Computed values

1. Pd2BaP2 [P4/mmm, tetragonal], CB electrons: r2SCAN+SOC (remark: The undoped crystal's own electrons and holes change the coefficient by 10 μV/K or more up to 10²¹ per cm³ at 300 K, up to 10²¹ at 600 K and up to 10²¹ at 900 K, and the second set's often at heavier doping and lower temperature too. Those values hang on the overlap, and on giving electrons and holes the same relaxation time. r2SCAN can close a real gap) S (900 K, doping 1e+18 cm⁻³) -7 μV/K, S (900 K, doping 1e+19 cm⁻³) -7 μV/K, S (900 K, doping 1e+20 cm⁻³) -7 μV/K, S (900 K, doping 1e+21 cm⁻³) -3 μV/K
2. Sr2TiSnO6 [C2/m], holes: HSE06+SOC S (900 K, doping 1e+18 cm⁻³) 834 μV/K, S (900 K, doping 1e+19 cm⁻³) 636 μV/K, S (900 K, doping 1e+20 cm⁻³) 438 μV/K, S (900 K, doping 1e+21 cm⁻³) 244 μV/K
3. GaScF6 [Fm-3m, cubic], positive charge carriers (holes): HSE06+SOC S (900 K, doping 1e+18 cm⁻³) 894 μV/K, S (900 K, doping 1e+19 cm⁻³) 696 μV/K, S (900 K, doping 1e+20 cm⁻³) 498 μV/K, S (900 K, doping 1e+21 cm⁻³) 299 μV/K
4. Zn5SeS4 [I-4m2, tetragonal], positive charge carriers (holes): HSE06+SOC S (900 K, doping 1e+18 cm⁻³) 718 μV/K, S (900 K, doping 1e+19 cm⁻³) 520 μV/K, S (900 K, doping 1e+20 cm⁻³) 327 μV/K, S (900 K, doping 1e+21 cm⁻³) 153 μV/K